Calculated properties

## MgMn3Pd4 [Fmmm]
r2SCAN+SOC results
magnetocrystalline anisotropy K: 0.086 MJ/m³
magneto-crystalline anisotropy energy E_MCA: 0.022 meV per magnetic atom

## V6AlSn [Pm-3], neutral missing tin atom (Va_{Sn}), supercell size: 32 atoms
TASK results
remark: doubtful: the average over energy may be far from the value at the Fermi level itself, and can even change the other way
N(E) within ~0.4 eV of EF: 1.352 states/eV per atom

## Au2MgSiTe4 [I-4]
DFT (r2SCAN) results
E_f: -0.3 eV per atom

## Pt8Zn [I4/mmm]
DFT (r2SCAN) results
V/N: 15 Å³/atom